cubic Laves phase TaBe$_{2}$ / PBE / net moment 0.00 μB/formula unit
ZnMo2O7 (Pa-3) / r2SCAN / net moment 0.00 μB/formula unit
K$_{2}$Li$_{3}$AlSe$_{4}$ (C222) / r2SCAN / net moment 0.00 μB/formula unit
Ti$_{7}$Sn$_{16}$SeO$_{48}$ (Cmmm) / HSE06 / net moment 0.00 μB/formula unit
LiGdSn$_{2}$ (Cmcm) / PBE / net moment 0.00 μB/formula unit
MnCoPtNi$_{5}$ (Immm) / PBEsol (remark: another spin order may be lower) / net moment 8.69 μB/formula unit
Zr2WC3 (C2/m) / r2SCAN / net moment 0.00 μB/formula unit
MnFeCo$_{2}$ (Fm$\bar{3}$m) / r2SCAN / net moment 9.11 μB/formula unit
NiCu2Zn (P4/mmm) / r2SCAN / net moment 0.00 μB/formula unit
Pd4Pt4BiS (I4/mmm) / r2SCAN / net moment 0.00 μB/formula unit
ReO$_{3}$ (rhenium(VI) oxide) (P6/mmm) / r2SCAN (remark: the magnetic order is undecided) / net moment 0.43 μB/formula unit
TcClF$_{3}$ (Imm2) / r²SCAN+rVV10 / net moment 0.00 μB/formula unit
ThCu$_{3}$ (Pmmn) / r2SCAN / net moment 0.00 μB/formula unit
Th5Pd2Au (I4/mcm) / r2SCAN / net moment 0.00 μB/formula unit
Ag$_{3}$Co(CN)$_{6}$ (silver cobalticyanide) (C2/m) / r2SCAN / net moment 0.00 μB/formula unit
Pb3Br2F4 (I4/mmm) / r2SCAN / net moment 0.00 μB/formula unit